Calculated properties

## CsAsS3 (space group Cmce)
r²SCAN+rVV10 results
conventional cell volume: 1228 Å³
number of atoms in the cell: 40
volume per atom: 30.70 Å³

## HfSnSi2O8 (space group I-4m2)
MACE-MPA-0 (machine-learned potential) results
cell volume V: 263.7 Å³
number of atoms in the cell: 24
volume per atom: 10.99 Å³

## AlN (space group F-43m)
PW91 results
volume of the unit cell (Z = 4): 85.80 Å³

## ZrMoS4 (space group Pm)
GFN1-xTB (tight binding) results
remark: doubtful: it relaxed to a cell whose proportions differ from the given one's by over 8%
unit cell volume: 116.2 Å³
number of atoms in the cell: 6
volume per atom: 19.37 Å³

## C11b TaNi2
PBE results
volume of the unit cell: 79.62 Å³
number of atoms in the cell: 6

## intermetallic Tb11Ni4In9 (space group Cmmm, #65)
r²SCAN results
unit cell volume (Z = 2): 1134 Å³

## intermetallic Ni5InAl2 (space group Cmmm, #65)
r²SCAN results
unit cell volume: 196.0 Å³
number of formula units Z: 2

## intermetallic TiNbRuCo (space group P4mm, #99)
PET-OMat-S (machine-learned potential) results
cell volume V: 58.77 Å³
number of formula units Z: 1

## intermetallic Ru2Co2NiAl5 (space group R-3m, #166)
SevenNet-l3i5 (machine-learned potential) results
cell volume V (hexagonal axes): 373.9 Å³
number of atoms in the cell: 30
volume per atom: 12.46 Å³

## intermetallic SmPdSn (space group Pnma, #62)
r²SCAN results
unit cell volume (Z = 4): 274.4 Å³

## antimony thiophosphate (space group C2, #5)
r²SCAN+rVV10 results
unit cell volume: 289.3 Å³
number of formula units Z: 2

## CaTlInBr4 (calcium thallium indium bromide) (space group Cm, #8)
r²SCAN results
conventional cell volume: 494.7 Å³
number of atoms in the cell: 14

## PdTe2Se4 (space group Cmmm, #65)
r²SCAN+rVV10 results
conventional cell volume: 377.2 Å³
number of atoms in the cell: 14

## Sc2Ti5B8O2 (space group Immm, #71)
r²SCAN results
unit cell volume (Z = 2): 326.1 Å³

## Li2(BF4)F (space group I41/amd)
PBE results
volume of the unit cell: 337.3 Å³
number of atoms in the cell: 32

## intermetallic Ca5RhAg4 (space group P4/mmm, #123)
r²SCAN results
volume of the unit cell (Z = 1): 238.0 Å³

## ScInN2 (space group R-3m)
WC results
cell volume V (hexagonal axes): 144.5 Å³
number of formula units Z: 3
volume per atom: 12.04 Å³

## intermetallic Sn8Pb (space group I4/mmm, #139)
r²SCAN results
unit cell volume: 500.4 Å³
number of atoms in the cell: 18

## MnRh2TeO8 (space group P2/m, #10)
PBEsol results
remark: doubtful
unit cell volume (12 atoms): 125.4 Å³

## intermetallic YbSn (space group P4/mmm, #123)
PBEsol results
unit cell volume (Z = 1): 50.80 Å³

## BeAl2Te4 (space group I-4)
r²SCAN+rVV10 results
conventional cell volume: 401.5 Å³
number of formula units Z: 2

## niobium arsenide (space group I4_1md, #109)
HISS results
unit cell volume (8 atoms): 136.6 Å³

## Sn3SeTe2 (space group P-3m1, #164)
PET-OMAD-S (machine-learned potential) results
unit cell volume (6 atoms): 176.0 Å³

## SrZn2N2 (strontium zinc nitride) (space group P-3m1, #164)
HSE06 results
unit cell volume (Z = 1): 67.20 Å³
volume per atom: 13.44 Å³